| compound | symmetry | system | functional | maximum power factor divided by relaxation time at 300 K with a Seebeck coefficient magnitude of at least 100 μV/K [×10¹⁰ W/(m K² s)] |
|---|---|---|---|---|
| As₄ClKO₆ | P6/mmm | electron transport | r2SCAN+SOC | 14 |